Calculated properties

Compound  Symmetry  Case  Theory  Remark  Result
1T-ZrS2  -  S vacancy (V_S), under the most favorable growth conditions for the defect  r2SCAN+rVV10 with HSE06 band edges  further charges may be stable  formation energy with Fermi level at valence band top (charge +2) -0.68 eV
(110) Y3TaO7 surface  Cmcm, #63  outermost layer half a plane of O, subsurface 3 O, from the bulk band edges  DFT-HSE06  -  surface ionization energy 7.7 eV
Mg3V2O8  Cmce, #64  -  DFT-r2SCAN  -  lowest optical phonon at the zone centre (negative if imaginary) 143.8 cm⁻¹; mean electronic relative permittivity 3.559; long-wavelength refractive index (mean over directions) 1.886
AlInGa4SeS5  Cm, #8  -  rMS-RPBEl  -  mean electron effective mass 0.24 electron masses